Simulation summary

Task: estimate the SevenNet-l3i5 (machine-learned potential) result for GdY2Fe9 (R3m).
Answer: unit cell volume (hexagonal axes) 555.0 Å³, number of formula units Z 3 and volume per atom 15.42 Å³

Task: estimate the revPBE+D3(BJ) result for zinc-blende CdSe (F-43m).
Answer: unit cell volume (8 atoms) 230.9 Å³ and volume per atom 28.86 Å³

Q: What does DFT (PBEsol) give for YSc2Pd4In (R-3m)?
A: The cell volume V (hexagonal axes, 24 atoms) is 434.2 Å³ and the volume per atom is 18.09 Å³.

Task: estimate the DFT (PBEsol) result for In5AlN6 (P31m).
Answer: volume of the conventional unit cell 174.2 Å³ and number of formula units Z 1

Q: What does r2SCAN+rVV10 give for CdIn30TcSe40S8 (P1)?
A: The unit cell volume is 2000 Å³ and the number of formula units Z is 1.

Task: estimate the PET-MAD-S 1.6 (machine-learned potential) result for Ra2LaPO6 (Fm-3m).
Answer: cell volume (Z = 4) 575.6 Å³ and volume per atom 14.39 Å³

Q: What does r2SCAN meta-GGA give for KGd4O2N3 (P63/mmc)?
A: The unit-cell volume is 318.0 Å³ and the number of atoms in the cell is 20.

Q: What does EAM (force field) give for Fe2Pd8Pt (C2/m)?
A: The cell volume V (Z = 2) is 311.7 Å³ and the volume per atom is 14.17 Å³.

Task: estimate the DFT-LDA result for Ti3Os (Immm).
Answer: unit cell volume (Z = 2) 119.2 Å³ and volume per atom 14.90 Å³

Task: estimate the r2SCAN+U result for Cu23SnO24 (P-1).
Answer: unit cell volume 503.5 Å³, number of formula units Z 1 and volume per atom 10.49 Å³

Task: estimate the SCAN result for CaAgAs (P-62m).
Answer: unit cell volume 190.0 Å³, number of atoms in the cell 9 and volume per atom 21.11 Å³

Task: estimate the r2SCAN meta-GGA result for NbCo3 (P63/mmc).
Answer: cell volume V (Z = 2) 96.48 Å³ and volume per atom 12.06 Å³

Task: estimate the WC result for antiperovskite Ti3InN.
Answer: unit cell volume 71.83 Å³, number of formula units Z 1 and volume per atom 14.37 Å³

Task: estimate the r2SCAN meta-GGA result for MgRuIrSi (F-43m).
Answer: volume of the unit cell (Z = 4) 211.2 Å³ and volume per atom 13.20 Å³

Task: estimate the r2SCAN meta-GGA result for ScTiNi2Sn2 (P-4m2).
Answer: conventional cell volume 109.0 Å³ and number of atoms in the cell 6

Q: What does DFT-LDA give for tin carbide (SnC) (P63mc)?
A: The unit cell volume (8 atoms) is 124.8 Å³.

Task: estimate the r2SCAN meta-GGA result for SrPt2B (P6222).
Answer: unit cell volume 209.2 Å³, number of formula units Z 3 and volume per atom 17.43 Å³

Q: What does r2SCAN meta-GGA give for Ti3Ni5 (P4/mmm)?
A: The cell volume is 99.74 Å³, the number of formula units Z is 1 and the volume per atom is 12.47 Å³.

Task: estimate the r2SCAN+D3(BJ) result for InGaS3 (Cmc21).
Answer: unit cell volume 445.2 Å³, number of formula units Z 4 and volume per atom 22.26 Å³

Task: estimate the MACE-MPA-0 (machine-learned potential) result for Ti5C4 (I4/m).
Answer: unit cell volume 203.3 Å³ and number of formula units Z 2

Q: What does DFT (PBEsol) give for TaNb2HfN4 (Pmm2)?
A: The unit cell volume (8 atoms) is 87.06 Å³ and the volume per atom is 10.88 Å³.

Q: What does PET-OMat-S (machine-learned potential) give for yttrium monotelluride (YTe) (P-6m2)?
A: The cell volume V (2 atoms) is 59.29 Å³.

Q: What does r2SCAN+rVV10 give for La2YTe4 (I-42d)?
A: The volume of the unit cell is 868.0 Å³, the number of formula units Z is 4 and the volume per atom is 31.00 Å³.

Q: What does HSE06 hybrid DFT give for NbRhAl2 (P4/mmm)?
A: The volume of the conventional unit cell is 59.09 Å³ and the number of atoms in the cell is 4.

Q: What does rVV10 give for MoReS4 (P-6m2)?
A: The unit cell volume (Z = 1) is 110.9 Å³.

Task: estimate the PET-OMAD-S (machine-learned potential) result for Ta3Ge2Si (P-3m1).
Answer: cell volume V 103.6 Å³, number of formula units Z 1 and volume per atom 17.26 Å³

Q: What does r2SCAN meta-GGA give for Li6Mg3Bi4 (R3m)?
A: The volume of the unit cell (hexagonal axes) is 933.7 Å³, the number of atoms in the cell is 39 and the volume per atom is 23.94 Å³.

Task: estimate the r2SCAN+SOC result for Hf3W2 (R-3m).
Answer: conventional cell volume (hexagonal axes, Z = 3) 290.0 Å³

Task: estimate the r2SCAN+rVV10 result for Sr2YAlO5 (P21/c).
Answer: conventional cell volume (36 atoms) 519.1 Å³

Task: estimate the PET-OMAD-S (machine-learned potential) result for Fe3TiSi2 (P-3m1).
Answer: cell volume 65.09 Å³, number of formula units Z 1 and volume per atom 10.85 Å³

Task: estimate the DFT (PBEsol) result for Ag2AuCu2 (Cm).
Answer: cell volume 146.9 Å³ and number of formula units Z 2

Q: What does MS1 give for La2CrRu3P4 (P-4m2) (remark: doubtful)?
A: The volume of the unit cell is 169.8 Å³, the number of atoms in the cell is 10 and the volume per atom is 16.98 Å³.